DFT results

DFT (PBE) gives magnesium zinc oxide (MgZn2O3) (Cm) a volume of the unit cell of 295.7 Å³, a number of formula units Z of 4 and a volume per atom of 12.32 Å³.

DFT (PBEsol) predicts that the Pd-Au-Sn compound Pd3Au3Sn2 (Amm2) has a unit cell volume (16 atoms) of 271.7 Å³ and a volume per atom of 16.98 Å³.

PET-OMat-S (machine-learned potential) predicts that tantalum cobalt iridium germanide (Ta2CoIrGe2) (Pmc21) has a conventional cell volume (Z = 2) of 179.6 Å³.

HSEsol gives Cd8Al8Sb8Te7Se (P1) a conventional cell volume of 980.8 Å³ and a number of formula units Z of 1.

HISS gives zirconium platinum hydride (Zr2PtH2) (I4/mmm) a cell volume V (Z = 2) of 129.0 Å³ and a volume per atom of 12.90 Å³.

DFT (PBE) gives ruthenium palladium silicide (RuPdSi4) (R-3m) a unit cell volume (hexagonal axes, Z = 3) of 282.5 Å³ and a volume per atom of 15.70 Å³.

r2SCAN+rVV10 gives ZnCl2 (P-3m1) a unit cell volume of 62.79 Å³, a number of formula units Z of 1 and a volume per atom of 20.93 Å³.

r2SCAN meta-GGA predicts that strontium vanadium molybdenum oxide (Sr6V5MoO18) (P-3m1) has a volume of the unit cell of 347.1 Å³, a number of formula units Z of 1 and a volume per atom of 11.57 Å³.